rhombohedral Cs₄NaNp₃Se₈ (R3̄m, rhombohedral) was studied in r²SCAN+rVV10, where its theoretical total gap width in the non-metallic spin channel equals 2.26 eV.